First-principles data

Compound  Space group  Functional  Result
S2Sb3  No. 166  r2SCAN+rVV10  unit cell volume (hexagonal axes, 15 atoms) 385.9 Å³
B2Ca2MgO6  No. 12  r2SCAN+D3(BJ)-ATM  unit cell volume (22 atoms) 225.2 Å³